{"compound": "InScY", "space_group": "P6_3/mmc, No. 194", "method": "r²SCAN", "site-averaged Y spin moment (incl. induced contributions) [μ_B]": 0.46, "site-averaged Sc spin moment (incl. induced contributions) [μ_B]": 0.39}
{"compound": "amorphous Ge0.57Ba0.43O1.57", "method": "r²SCAN", "remark": "a learned potential made the glass", "εs": 11.386}
{"compound": "Hf2Sb", "space_group": "I4/mmm, No. 139", "system": "Cd dopant on a Sb site (Cd_{Sb}), substitution level 1/16", "method": "r²SCAN", "a [Å]": 3.685, "cell length c [Å]": 9.563, "average bond length at the dopant site (10 nearest neighbors) [Å]": 3.068, "ΔV/V (per-atom volumes) [%]": -0.150}
{"compound": "Al2Cu4Y", "space_group": "I4/mmm, No. 139", "method": "r²SCAN", "calculated band gap [eV]": 0.00}
{"compound": "CdKLiS2", "space_group": "P3m1, No. 156", "method": "r²SCAN", "hole effective mass (harmonic mean over directions) [mₑ]": 0.761}
{"compound": "Co4Fe3Ge2", "space_group": "P-3m1, No. 164", "method": "r²SCAN", "per-atom electron population of the occupied Ge(4p) states": 3.4, "occupied Ge 4p band center relative to the Fermi level [eV]": -4.96}
{"compound": "Al3Cu3Zn2", "space_group": "R-3m, No. 166", "method": "r²SCAN", "net magnetic moment μ [μ_B/atom]": 0.00}
{"compound": "TaWTi2C4", "space_group": "P3m1", "method": "GGA-PBEsol", "formation energy [eV/atom]": -0.23}
{"compound": "Ag4Se8Sn3", "space_group": "R-3m, No. 166", "method": "r2SCAN+rVV10", "shear elastic modulus [GPa]": 12.7, "E [GPa]": 35.7, "ν": 0.40, "mass density [g cm⁻³]": 6.41, "B [GPa]": 61.0, "universal elastic anisotropy index": 5.4}
{"compound": "potassium yttrium diphosphate (KYP2O7)", "space_group": "Cmcm, No. 63", "method": "r²SCAN", "per-atom electron population of the occupied O(2p) states": 5.0, "mean energy of the filled oxygen 2p states measured from the valence band edge [eV]": -2.50}
{"compound": "F6MgNi", "space_group": "R-3, No. 148", "system": "negative charge carriers (e⁻)", "method": "r2SCAN+U + spin-orbit coupling", "remark": "The electrons are so heavy that they may hop rather than move in bands, which the calculation assumes", "highest power factor normalised by the relaxation time at 300 K [×10¹⁰ W/(m K² s)]": 14, "highest power factor normalised by the relaxation time at 600 K [×10¹⁰ W/(m K² s)]": 12, "highest power factor normalised by the relaxation time at 900 K [×10¹⁰ W/(m K² s)]": 8.7}
{"compound": "NiSe4", "space_group": "P2_1/c, No. 14", "method": "r²SCAN", "site-averaged Ni spin moment (incl. induced contributions) [μ_B]": 0.45}
{"compound": "Pd2Cu", "space_group": "I4/mmm", "system": "on the lattice of Au2Cu", "method": "GGA-PBEsol", "basal-plane ρλ [10⁻¹⁶ Ω m²]": 7.099, "c-axis resistivity–mean free path product [10⁻¹⁶ Ω m²]": 8.908}
{"compound": "CN2Y6", "space_group": "C2/m, No. 12", "method": "r²SCAN", "maximum local magnetic moment [μ_B]": 0.14, "volume magnetization μ0M [T]": 0.00, "absolute spin polarisation at the Fermi level [%]": 0.00}
{"compound": "GaLaTe2 (101)", "space_group": "Cmcm, No. 63", "method": "r2SCAN+rVV10", "E_surf [J/m2]": 0.62}
{"compound": "ordered Hf0.5Ti0.5Ir2Zn", "space_group": "P4/mmm, No. 123", "method": "GGA-PBEsol", "average DOS within approximately ±0.2 eV of the Fermi level [states/eV per atom]": 0.120, "polycrystalline shear modulus in the Voigt-Reuss-Hill approximation [GPa]": 103.4, "E_Hill [GPa]": 271.6, "elastic stiffness constant C11 [GPa]": 400.1, "elastic stiffness constant C12 [GPa]": 125.1, "elastic stiffness constant C13 [GPa]": 201.4}
{"compound": "Al4O15Sc2Sr6 (100)", "space_group": "C2, No. 5", "system": "O-terminated, with O and Al beneath, from the bulk band edges", "method": "r²SCAN", "surface electron affinity (EA) [eV]": 1.92}
{"compound": "C6F2Rb3", "space_group": "P-3m1, No. 164", "method": "r²SCAN", "polarised reflectance contrast ΔR at 633 nm [points]": 79, "average interband ε2 from 800 to 2500 nm": 0.7, "volume-normalized absorption cross-section of a small spherical particle in water, averaged over λ = 700–1350 nm [μm² per μm³]": 43.9, "volume-normalized absorption cross-section of a small spherical particle in water, averaged over λ = 400–700 nm [μm² per μm³]": 5.8}
{"compound": "CaCu9Zn2", "space_group": "I4_1/amd, No. 141", "method": "r²SCAN", "hyperbolic spectral bandwidth Δ(ħω) [eV]": 0.00, "mean imaginary part of the interband dielectric function from 800 to 2500 nm": 52}
{"compound": "scheelite-type ytterbium(III) phosphate", "system": "for T = 600 K", "method": "r²SCAN", "frequency at 50% cumulative lattice thermal conductivity [1/cm]": 71, "frequency at 90% cumulative lattice thermal conductivity [1/cm]": 342}
{"compound": "Cu3NbS3Se", "space_group": "R3m, No. 160", "method": "HSE06+BSE", "exciton binding energy (lowest direct state) [eV]": 0.518}
{"compound": "BTa4Zn", "space_group": "P4/mcc, No. 124", "method": "r²SCAN", "reflectivity at 450 nm [%]": 52, "reflectivity at 550 nm [%]": 54, "reflectivity at 633 nm [%]": 55, "reflectivity at 650 nm [%]": 55}
{"compound": "NiV2Te2O10", "space_group": "P-1", "method": "r2SCAN+U", "root-mean-square displacement of Ni along one axis at 298 K [Å]": 0.074, "root-mean-square displacement of V along one axis at 298 K [Å]": 0.070, "root-mean-square displacement of Te along one axis at 298 K [Å]": 0.072, "root-mean-square displacement of O along one axis at 298 K [Å]": 0.087}
{"compound": "BaP2W2", "space_group": "I4/mmm, No. 139", "method": "r²SCAN", "Vzz at the P nucleus [×10²¹ V/m²]": -2.57, "ηQ(P)": 0.00}